Computed values

Q: What does DFT-r2SCAN give for Zr2TiNi4Sb4 in I-42m?
A: The nearest-neighbour Ti–Ni distance is 2.49 Å, the nearest-neighbour Ni–Sb distance is 2.58 Å and the nearest-neighbour Zr–Ni distance is 2.59 Å.

Q: What does DFT-r2SCAN give for YNi4Ga8 in I4/mmm?
A: The nearest-neighbour Ni–Ga distance is 2.49 Å and the nearest-neighbour Y–Ga distance is 2.91 Å.